{"compound": "Cu8Sn3RuSe4S8", "space_group": "Cm, monoclinic", "method": "r2SCAN", "cell volume V (Z = 2) [Å³]": 977.8}
{"compound": "La2NiIn", "space_group": "P4/mmm, tetragonal", "method": "r2SCAN", "cell volume V (Z = 1) [Å³]": 105.2}
{"compound": "La2Ni4ZnGa3", "space_group": "P-4m2, tetragonal", "method": "PBEsol", "cell volume V [Å³]": 169.4, "number of atoms in the cell": 10}
{"compound": "Ti5Al11", "space_group": "P4mm", "method": "BEEF-vdW", "cell volume V [Å³]": 253.4, "number of formula units Z": 1}
{"compound": "BaFeZnF6", "space_group": "P312, trigonal", "method": "HSE06", "cell volume V (Z = 1) [Å³]": 144.1}
{"compound": "Zr3AuH2", "space_group": "P42/mmc, tetragonal", "method": "r2SCAN", "cell volume V (Z = 2) [Å³]": 180.0}
{"compound": "W3B4", "space_group": "Immm", "method": "MACE-MPA-0 (machine-learned potential)", "cell volume V (Z = 2) [Å³]": 135.7}
{"compound": "Sr2BiSbO6", "space_group": "R-3, rhombohedral", "method": "r2SCAN+D4", "cell volume V (hexagonal axes) [Å³]": 440.8, "number of formula units Z": 3, "volume per atom [Å³]": 14.69}
{"compound": "CaRu2", "space_group": "P63/mmc, hexagonal", "method": "r2SCAN", "cell volume V (12 atoms) [Å³]": 211.0}
{"compound": "Ba2TaSnO6", "space_group": "P4/mmm", "method": "SevenNet-0 (machine-learned potential)", "cell volume V (10 atoms) [Å³]": 149.1}
{"compound": "TiC", "space_group": "P63/mmc, hexagonal", "method": "r2SCAN", "cell volume V (12 atoms) [Å³]": 124.1}
{"compound": "Ta2CuAl", "space_group": "I4/mmm", "method": "MS-B86bl", "cell volume V (8 atoms) [Å³]": 124.6}
{"compound": "antiperovskite Y3AlC", "method": "r2SCAN", "cell volume V [Å³]": 116.7, "number of formula units Z": 1}
{"compound": "FeAu2", "space_group": "I4/mmm, tetragonal", "method": "r2SCAN", "cell volume V (6 atoms) [Å³]": 95.82}
{"compound": "NdScTe3", "space_group": "C2/c, monoclinic", "method": "r2SCAN", "cell volume V (20 atoms) [Å³]": 700.6}
{"compound": "Ca3Pt7Au2", "space_group": "R-3m, rhombohedral", "method": "r2SCAN", "cell volume V (hexagonal axes) [Å³]": 677.9, "number of formula units Z": 3}
{"compound": "Th2SiAs3", "space_group": "P-4m2, tetragonal", "method": "r2SCAN", "cell volume V [Å³]": 143.8, "number of atoms in the cell": 6}
{"compound": "Rb2OsF6", "space_group": "I4/mmm, tetragonal", "method": "r2SCAN", "cell volume V (18 atoms) [Å³]": 318.4}
{"compound": "HfZrSiGeO8", "space_group": "I-4m2, tetragonal", "method": "SevenNet-0 (machine-learned potential)", "cell volume V [Å³]": 278.4, "number of atoms in the cell": 24}
{"compound": "SbGa2Al3As6", "space_group": "P3m1, trigonal", "method": "PET-OMat-S (machine-learned potential)", "cell volume V (Z = 1) [Å³]": 303.1}
{"compound": "CaTmAu2", "space_group": "Fm-3m, cubic", "method": "MS2", "cell volume V (Z = 4) [Å³]": 351.2, "volume per atom [Å³]": 21.95}
{"compound": "PdGeS2Se", "space_group": "C2/m, monoclinic", "method": "rev-vdW-DF2", "cell volume V (20 atoms) [Å³]": 449.5}
{"compound": "Au3NbS2Te2", "space_group": "Cmm2, orthorhombic", "method": "PBE", "cell volume V [Å³]": 427.6, "number of atoms in the cell": 16}
{"compound": "Ge7Sn", "space_group": "Cm, monoclinic", "method": "PBEsol", "cell volume V [Å³]": 387.1, "number of formula units Z": 2}